DFT results

| Crystal | Functional | Remark | Result | expt. |
|---|---|---|---|---|
| tetragonal BaS3 (100) deposited on hexagonal CdS (10-10) | r2SCAN+rVV10 with HSE06 band edges | - | valence offset (film less substrate) 0.48 eV; conduction offset (film less substrate) 0.74 eV | - |
| orthorhombic BaCu2Se2 (101) deposited on cubic Ge (111) | r2SCAN+rVV10 with HSE06 band edges | - | valence offset (film less substrate) -0.902 eV; conduction offset (film less substrate) 0.117 eV | - |
| cubic LiI (100) deposited on monoclinic ZrSe3 (001) | r2SCAN+rVV10 with HSE06 band edges | - | valence offset (film less substrate) -0.48 eV; conduction offset (film less substrate) 3.53 eV | - |
| orthorhombic SrCO3 (100) deposited on trigonal HfSe2 (0001) | r2SCAN+rVV10 with HSE06 band edges | - | valence offset (film less substrate) -1.23 eV; conduction offset (film less substrate) 4.17 eV | - |
| orthorhombic LaInO3 (100) deposited on orthorhombic Bi2MoO6 (100) | r2SCAN+rVV10 with HSE06 band edges | - | valence offset (film less substrate) 0.13 eV; conduction offset (film less substrate) 1.44 eV | - |
| hexagonal AgCoO2 (0001) deposited on trigonal SrGeTeO6 (0001) | r2SCAN+rVV10 with HSE06 band edges | - | valence offset (film less substrate) 3.08 eV; conduction offset (film less substrate) 0.632 eV | - |
| F-43m CdS(100) on I-42d CdGeAs2(100), fit 3 | HSE06 hybrid DFT | not checked against measurements | valence offset (film less substrate) -1.84 eV; conduction offset (film less substrate) -0.19 eV | - |
| P4/nmm SnO(001) on P21/m HfSe3(001) | r2SCAN+rVV10 with HSE06 band edges | - | valence offset (film less substrate) 1.03 eV; conduction offset (film less substrate) 0.449 eV | - |
| Fm-3m PrN(100) on P4/nmm BiOF(001) | r2SCAN+rVV10 with HSE06 band edges | 4f levels left out | valence offset (film less substrate) 3.27 eV | - |
| orthorhombic CaB2O4 (001) deposited on tetragonal CuAlTe2 (110) | r2SCAN+rVV10 with HSE06 band edges | - | valence offset (film less substrate) -3.13 eV; conduction offset (film less substrate) 1.98 eV | - |
| rhombohedral MgAl2Se4 (0001) deposited on hexagonal InGaO3 (0001) | r2SCAN+rVV10 with HSE06 band edges | - | valence offset (film less substrate) 2.45 eV; conduction offset (film less substrate) 1.11 eV | - |
| cubic Si (110) deposited on cubic Ge (110), lattice match 3 | r2SCAN+rVV10 with HSE06 band edges | - | valence offset (film less substrate) -0.960 eV; conduction offset (film less substrate) -0.516 eV | the interface of Ge with Si: conduction band offset = 0.16 eV (Si's edge is the higher, average over several interfaces, amorphous or crystalline overlayers, photoemission); the interface of Si with Ge: valence band offset = 0.4 eV (in size, polycrystalline Ge film on n-type and p-type Si) |
| cubic ZnS (110) deposited on monoclinic Al2O3 (100) | r2SCAN+rVV10 with HSE06 band edges | - | valence offset (film less substrate) 1.47 eV; conduction offset (film less substrate) -1.76 eV | - |
| cubic Bi4Si3O12 (110) deposited on cubic GaAs (110) | r2SCAN+rVV10 with HSE06 band edges | - | valence offset (film less substrate) -2.11 eV; conduction offset (film less substrate) 1.41 eV | - |
| Pnma Sn2S3(001) on R-3m Bi2Te3(0001) | r2SCAN+rVV10 with HSE06 band edges | - | valence offset (film less substrate) -0.0438 eV; conduction offset (film less substrate) 0.918 eV | - |
| Pnma Sb2S3(100) on R-3m Bi2Te2Se(0001) | r2SCAN+rVV10 with HSE06 band edges | - | valence offset (film less substrate) -0.310 eV; conduction offset (film less substrate) 1.18 eV | - |
| trigonal SiO2 (10-10) deposited on orthorhombic Si2N2O (110) | r2SCAN+rVV10 with HSE06 band edges | - | valence offset (film less substrate) -1.24 eV; conduction offset (film less substrate) -0.03 eV | - |
| Pnma SrZnO2(100) on F-43m AlAs(110) | r2SCAN+rVV10 with HSE06 band edges | - | valence offset (film less substrate) -0.26 eV; conduction offset (film less substrate) 1.61 eV | - |
| cubic CdTe (110) deposited on cubic ScPtSb (110), lattice match 2 | r2SCAN+rVV10 with HSE06 band edges | - | valence offset (film less substrate) -1.33 eV; conduction offset (film less substrate) -0.814 eV | - |
| F-43m GaP(100) on P63mc MgTe(11-20) | r2SCAN+rVV10 with HSE06 band edges | - | valence offset (film less substrate) 0.609 eV; conduction offset (film less substrate) -0.291 eV | - |
| cubic BP (110) deposited on tetragonal SrAu2O4 (112) | r2SCAN+rVV10 with HSE06 band edges | - | valence offset (film less substrate) 0.21 eV; conduction offset (film less substrate) -0.97 eV | - |
| orthorhombic AlGaN2 (100) [wurtzite (11-20)] deposited on cubic BN (110) | r2SCAN+rVV10 with HSE06 band edges | - | valence offset (film less substrate) 0.27 eV; conduction offset (film less substrate) -1.13 eV | - |
| cubic CdTe (100) deposited on tetragonal Rb2HgO2 (001) | r2SCAN+rVV10 with HSE06 band edges | - | valence offset (film less substrate) 0.34 eV; conduction offset (film less substrate) -1.76 eV | - |
| monoclinic Cu2SiSe3 (010) deposited on orthorhombic YF3 (010) | r2SCAN+rVV10 with HSE06 band edges | - | valence offset (film less substrate) 5.90 eV; conduction offset (film less substrate) -3.00 eV | - |